Calculated properties

LiCo3Ge2O8 (C2/c); r2SCAN+U; cell volume 557.8 Å³; number of atoms in the cell 56